First-principles data

Crystal	Space group	Functional	Magnetic moment per formula unit [μB]
BeNiO3	C2/m	r²SCAN+rVV10	0.00